Calculated properties

With r2SCAN + SOC, we obtain for IrNi₅Co₂ (Immm) a magnetic hardness parameter of 2.17, a bound on the energy product of 217 kJ/m³ and a spin magnetisation of 1.04 T.